{"formula": "SnO2(100)/KCl(100) interface", "xc": "r2SCAN+rVV10 with HSE06 band edges", "valence-band offset (SnO2 minus KCl) [eV]": -0.281, "conduction-band offset (SnO2 minus KCl) [eV]": -4.02}